First-principles data

Task: estimate the r2SCAN+rVV10 result for CuScTe2 (space group P3m1).
Answer: convex hull distance ΔE_hull 36 meV atom⁻¹, E_coh per atom 4.23 eV per atom, density 5.91 g/cm³ and ΔHf (incl. SOC) -0.880 eV per atom

Task: estimate the r2SCAN result for GeNbTa2 (space group Cmcm, No. 63).
Answer: average imaginary part of the interband relative permittivity (800–2500 nm) 38

Q: What does r2SCAN give for Cu2NiSi (space group P4/mmm, No. 123)?
A: The imaginary part of the interband dielectric function at 3 eV is 9.0 and the imaginary part of the interband dielectric function at 5 eV is 8.5.

Task: estimate the r2SCAN result for Pt2ScSi3 (space group C2/m, No. 12).
Answer: average volume per atom 16 Å³ per atom

Task: estimate the r2SCAN result for CdMgO2 (space group R3m, No. 160) (+1.2% biaxial strain in the (0001) plane).
Answer: frequency of the lowest Γ-point optical mode (negative values denote imaginary frequencies) 93.50 cm-1, average lattice thermal conductivity at 300 K 23.78 W/(m·K), lattice contribution to the thermal conductivity normal to the c axis at 300 K 27.74 W/(m·K) and κl,avg (300 K, no isotope scattering) 25.44 W/(m·K)

Q: What does r2SCAN and r2SCAN+rVV10 give for AsGeP (space group C2, No. 5)?
A: The clamped-ion dielectric permittivity ε(∞) is 8.82, the lattice contribution to the static dielectric constant is 0.75, the refractive index (RI) is 2.97, the birefringence δ is 0.225, the reflectivity below the band gap is 0.246 and the optical polarizability is 13.1 Å³ per formula unit.

Q: What does r2SCAN give for AlCuZn4 (space group Fmmm, No. 69)?
A: The imaginary part of the interband dielectric function at 0.5 eV is 87, the imaginary part of the interband dielectric function at 0.75 eV is 72, the imaginary part of the interband dielectric function at 1 eV is 55, the imaginary part of the interband dielectric function at 1.25 eV is 46, the imaginary part of the interband dielectric function at 1.5 eV is 38 and the imaginary part of the interband dielectric function at 2 eV is 35.

Q: What does r2SCAN with HSE06 band edges give for sulfur replacing nitrogen in β-BLi3N2 (site 4e at 0.49 0.2 0.13)?
A: The number of unpaired spins in charge state +1 is 0.00, the number of unpaired spins in charge state 0 is 1 and the number of unpaired spins in charge state -1 is 0.00.

Q: What does r2SCAN+rVV10 give for LaBiSe3 (space group P21/m)?
A: The bulk elastic modulus is 56 GPa.

Q: What does r2SCAN give for RbSb(SO4)2 (space group R32)?
A: The calculated minimum direct band gap is 4.35 eV and the calculated Eg (with SOC) is 4.03 eV.

Q: What does r2SCAN give for SrYb2(PO4)2·2H2O (space group C2/m)?
A: The L* (CIELAB colour) is 32, the CIE a* is 5, the b* (CIELAB color) is 1 and the C* value in CIELAB color space is 5.

Task: estimate the r2SCAN+U result for BiF8MoNa2 (space group P2/m, No. 10).
Answer: magnitude of the Bi quadrupole coupling constant 205 MHz, Bi NQR frequency ν_NQR (highest line) 34.1 MHz, electric field gradient Vzz at Mo -9.05 ×10²¹ V/m², electric field gradient asymmetry η at the molybdenum nucleus 0.39, magnitude of the Mo quadrupole coupling constant 4.81 MHz and Mo NQR frequency ν_NQR (highest line) 1.40 MHz